Computed values

According to r²SCAN+SOC, Sc2CoPd (P4/mmm) has a total spin magnetisation (μ₀M_spin) of 0.12 T.